First-principles data

[r²SCAN] PbAgK2F8 (P-1): Θ_CW = -0.75 K
[r2SCAN+rVV10] C18H20CuN4O6 (P-1): Θ_CW = -0.73 K
[r²SCAN] Cr2Al4O9 (P-3c1): Θ_CW = -177 K
[r2SCAN+U] double perovskite TaFeCa2O6: Θ_CW = -91 K
[r2SCAN+U] CdZnCo2F8 (Cmmm): Θ_CW = -13 K
[r2SCAN+U+rVV10] MgMn5Cl12 (C2/m): Θ_CW = 5.5 K
[r²SCAN] PdYF6 (P-1): Θ_CW = -10 K
[r²SCAN] ZnTa2Ti2 (Fmmm): Θ_CW = 228 K
[r2SCAN+U] SrVP2O8 (P-1): Θ_CW = -0.89 K
[r2SCAN+U] Fe3OF5 (Cmmm): Θ_CW = -504 K
[r²SCAN] Mn2YSi (R3m): Θ_CW = -2150 K, spin-wave bandwidth = 346 meV
[r²SCAN] PtCoVNb (Pmmm): Θ_CW = -326 K